First-principles data

According to r2SCAN+DMFT at 600 K with a fixed double counting, Ti4CoNi (F-43m) (double counting: fixed, bands: r2scan, kelvin: 600) has a percentage of magnetic-ion-derived states at the poorer edge of the DMFT gap Eg, reported as 0 if Eg is zero or set by a wide band of 0.00 % and an electronic heat capacity coefficient by DMFT of 23.4 mJ/(mol K²). According to PBEsol+DMFT at 600 K with a fixed double counting, Zr3Co3GeSi2 (P-62m) (double counting: fixed, bands: pbesol, kelvin: 600) has a percentage of magnetic-ion-derived states at the poorer edge of the DMFT gap Eg, reported as 0 if Eg is zero or set by a wide band of 0.00 % and an electronic heat capacity coefficient by DMFT of 32.4 mJ/(mol K²). At the PBEsol+DMFT at 600 K with a fixed double counting level, Ti3MoAl2 (P-3m1, trigonal) shows a percentage of magnetic-ion-derived states at the poorer edge of the DMFT gap Eg, reported as 0 if Eg is zero or set by a wide band of 0.00 % and an electronic heat capacity coefficient by DMFT of 6.6 mJ/(mol K²). At the PBEsol+DMFT at 600 K with a fixed double counting level, Ti3GaC2 (P63/mmc) shows a percentage of magnetic-ion-derived states at the poorer edge of the DMFT gap Eg, reported as 0 if Eg is zero or set by a wide band of 0.00 % and an electronic heat capacity coefficient by DMFT of 4.92 mJ/(mol K²). At the PBEsol+DMFT at 600 K with a fixed double counting level, ZrTi3Cr2Mn3Fe3 (P3m1) (double counting: fixed, bands: pbesol, kelvin: 600) shows a percentage of magnetic-ion-derived states at the poorer edge of the DMFT gap Eg, reported as 0 if Eg is zero or set by a wide band of 0.00 % and an electronic heat capacity coefficient by DMFT of 71 mJ/(mol K²). According to PBEsol+DMFT at 600 K with a fixed double counting, ZrTi3Mn8 (P3m1) (double counting: fixed, bands: pbesol, kelvin: 600) has a percentage of magnetic-ion-derived states at the poorer edge of the DMFT gap Eg, reported as 0 if Eg is zero or set by a wide band of 0.00 % and an electronic heat capacity coefficient by DMFT of 119 mJ/(mol K²). According to PBEsol+DMFT at 600 K with a fixed double counting, NiAs-type TiSb (P63/mmc) has a percentage of magnetic-ion-derived states at the poorer edge of the DMFT gap Eg, reported as 0 if Eg is zero or set by a wide band of 0.00 % and an electronic heat capacity coefficient by DMFT of 6.76 mJ/(mol K²). According to PBEsol+DMFT at 600 K with a fixed double counting, rock-salt VC has a percentage of magnetic-ion-derived states at the poorer edge of the DMFT gap Eg, reported as 0 if Eg is zero or set by a wide band of 0.00 % and an electronic heat capacity coefficient by DMFT of 3.14 mJ/(mol K²). Experiment gives it a Sommerfeld coefficient of 3.14 mJ/(mol K²) (nearly stoichiometric, composition closest to 1:1). At the PBEsol+DMFT at 600 K with a fixed double counting level, NiPd2 (Immm) (double counting: fixed, bands: pbesol, kelvin: 600) shows a percentage of magnetic-ion-derived states at the poorer edge of the DMFT gap Eg, reported as 0 if Eg is zero or set by a wide band of 0.00 % and an electronic heat capacity coefficient by DMFT of 33.9 mJ/(mol K²). According to r2SCAN+DMFT at 600 K with a fixed double counting, V3Zn2N (P4132, cubic) has a percentage of magnetic-ion-derived states at the poorer edge of the DMFT gap Eg, reported as 0 if Eg is zero or set by a wide band of 0.00 % and an electronic heat capacity coefficient by DMFT of 4.50 mJ/(mol K²). According to r2SCAN+DMFT at 600 K with a fixed double counting, Hf6NiAl2 (Ama2, orthorhombic) has a percentage of magnetic-ion-derived states at the poorer edge of the DMFT gap Eg, reported as 0 if Eg is zero or set by a wide band of 0.00 % and an electronic heat capacity coefficient by DMFT of 17.01 mJ/(mol K²). According to PBEsol+DMFT at 600 K with a fixed double counting, Y3Fe2Si3 (Cmcm) has a percentage of magnetic-ion-derived states at the poorer edge of the DMFT gap Eg, reported as 0 if Eg is zero or set by a wide band of 0.00 % and an electronic heat capacity coefficient by DMFT of 16.32 mJ/(mol K²). According to r2SCAN+DMFT at 600 K with a fixed double counting, Fe4Al9 (I4/mmm, tetragonal) (double counting: fixed, bands: r2scan, kelvin: 600) has a percentage of magnetic-ion-derived states at the poorer edge of the DMFT gap Eg, reported as 0 if Eg is zero or set by a wide band of 0.00 % and an electronic heat capacity coefficient by DMFT of 22 mJ/(mol K²). At the r2SCAN+DMFT at 600 K with a fixed double counting level, Ti4Mn5NiGe2 (Amm2, orthorhombic) (double counting: fixed, bands: r2scan, kelvin: 600) shows a percentage of magnetic-ion-derived states at the poorer edge of the DMFT gap Eg, reported as 0 if Eg is zero or set by a wide band of 0.00 % and an electronic heat capacity coefficient by DMFT of 55 mJ/(mol K²). At the PBEsol+DMFT at 600 K with a fixed double counting level, V2Ru3In (P4/mmm, tetragonal) shows a percentage of magnetic-ion-derived states at the poorer edge of the DMFT gap Eg, reported as 0 if Eg is zero or set by a wide band of 0.00 % and an electronic heat capacity coefficient by DMFT of 20.10 mJ/(mol K²). At the PBEsol+DMFT at 600 K with a fixed double counting level, Hf4TiC5 (R-3m, rhombohedral) shows a percentage of magnetic-ion-derived states at the poorer edge of the DMFT gap Eg, reported as 0 if Eg is zero or set by a wide band of 0.00 % and an electronic heat capacity coefficient by DMFT of 3.38 mJ/(mol K²). According to PBEsol+DMFT at 600 K with a fixed double counting, CoAl2Si2 (C2/m, monoclinic) has a percentage of magnetic-ion-derived states at the poorer edge of the DMFT gap Eg, reported as 0 if Eg is zero or set by a wide band of 0.00 % and an electronic heat capacity coefficient by DMFT of 3.5 mJ/(mol K²). According to r2SCAN+DMFT at 600 K with a fixed double counting, HoMgNi2As2 (P63/mmc, hexagonal) (remark: 4f levels left out) has a percentage of magnetic-ion-derived states at the poorer edge of the DMFT gap Eg, reported as 0 if Eg is zero or set by a wide band of 0.00 % and an electronic heat capacity coefficient by DMFT of 7.176 mJ/(mol K²). At the r2SCAN+DMFT at 600 K with a fixed double counting level, TiNbMn3Fe (P63mc, hexagonal) (double counting: fixed, bands: r2scan, kelvin: 600) shows a percentage of magnetic-ion-derived states at the poorer edge of the DMFT gap Eg, reported as 0 if Eg is zero or set by a wide band of 0.00 % and an electronic heat capacity coefficient by DMFT of 34.2 mJ/(mol K²). According to r2SCAN+DMFT at 600 K with a fixed double counting, Ti4ZnSi7 (I-4m2, tetragonal) has a percentage of magnetic-ion-derived states at the poorer edge of the DMFT gap Eg, reported as 0 if Eg is zero or set by a wide band of 0.00 % and an electronic heat capacity coefficient by DMFT of 11 mJ/(mol K²). At the PBEsol+DMFT at 600 K with a fixed double counting level, L21 Co2VAl shows a percentage of magnetic-ion-derived states at the poorer edge of the DMFT gap Eg, reported as 0 if Eg is zero or set by a wide band of 0.00 % and an electronic heat capacity coefficient by DMFT of 37.2 mJ/(mol K²). According to PBEsol+DMFT at 600 K with a fixed double counting, MgCoGa (Imma) has a percentage of magnetic-ion-derived states at the poorer edge of the DMFT gap Eg, reported as 0 if Eg is zero or set by a wide band of 0.00 % and an electronic heat capacity coefficient by DMFT of 20.04 mJ/(mol K²). According to PBEsol+DMFT at 600 K with a fixed double counting, Y5Fe4CoB5 (P4/n, tetragonal) (double counting: fixed, bands: pbesol, kelvin: 600) has a percentage of magnetic-ion-derived states at the poorer edge of the DMFT gap Eg, reported as 0 if Eg is zero or set by a wide band of 0.00 % and an electronic heat capacity coefficient by DMFT of 63 mJ/(mol K²). According to PBEsol+DMFT at 600 K with a fixed double counting, Ti4MoC4 (I4/m, tetragonal) has a percentage of magnetic-ion-derived states at the poorer edge of the DMFT gap Eg, reported as 0 if Eg is zero or set by a wide band of 0.00 % and an electronic heat capacity coefficient by DMFT of 10.53 mJ/(mol K²). At the PBEsol+DMFT at 600 K with a fixed double counting level, FeGa2Al6 (P-62m, hexagonal) shows a percentage of magnetic-ion-derived states at the poorer edge of the DMFT gap Eg, reported as 0 if Eg is zero or set by a wide band of 0.00 % and an electronic heat capacity coefficient by DMFT of 15.3 mJ/(mol K²). At the r2SCAN+DMFT at 600 K with a fixed double counting level, Ti2CN (R-3m, rhombohedral) shows a percentage of magnetic-ion-derived states at the poorer edge of the DMFT gap Eg, reported as 0 if Eg is zero or set by a wide band of 0.00 % and an electronic heat capacity coefficient by DMFT of 3.44 mJ/(mol K²). According to PBEsol+DMFT at 600 K with a fixed double counting, NaNi4P3 (P4/mmm, tetragonal) has a percentage of magnetic-ion-derived states at the poorer edge of the DMFT gap Eg, reported as 0 if Eg is zero or set by a wide band of 0.00 % and an electronic heat capacity coefficient by DMFT of 13.28 mJ/(mol K²). According to r2SCAN+DMFT at 600 K with a fixed double counting, TiVP (Pnma, orthorhombic) has a percentage of magnetic-ion-derived states at the poorer edge of the DMFT gap Eg, reported as 0 if Eg is zero or set by a wide band of 0.00 % and an electronic heat capacity coefficient by DMFT of 3.27 mJ/(mol K²). At the PBEsol+DMFT at 600 K with a fixed double counting level, Ti2Co3CuGa2 (Pn-3m) (double counting: fixed, bands: pbesol, kelvin: 600) shows a percentage of magnetic-ion-derived states at the poorer edge of the DMFT gap Eg, reported as 0 if Eg is zero or set by a wide band of 0.00 % and an electronic heat capacity coefficient by DMFT of 34.4 mJ/(mol K²). At the r2SCAN+DMFT at 600 K with a fixed double counting level, Ni2Pd3 (I4/mmm) (double counting: fixed, bands: r2scan, kelvin: 600) shows a percentage of magnetic-ion-derived states at the poorer edge of the DMFT gap Eg, reported as 0 if Eg is zero or set by a wide band of 0.00 % and an electronic heat capacity coefficient by DMFT of 57.5 mJ/(mol K²). According to PBEsol+DMFT at 600 K with a fixed double counting, NdTiGe (P4/nmm) (remark: 4f levels left out) has a percentage of magnetic-ion-derived states at the poorer edge of the DMFT gap Eg, reported as 0 if Eg is zero or set by a wide band of 0.00 % and an electronic heat capacity coefficient by DMFT of 14.67 mJ/(mol K²). According to r2SCAN+DMFT at 600 K with a fixed double counting, Sr2Ni3Sn5 (Ibam, orthorhombic) has a percentage of magnetic-ion-derived states at the poorer edge of the DMFT gap Eg, reported as 0 if Eg is zero or set by a wide band of 0.00 % and an electronic heat capacity coefficient by DMFT of 11.5 mJ/(mol K²).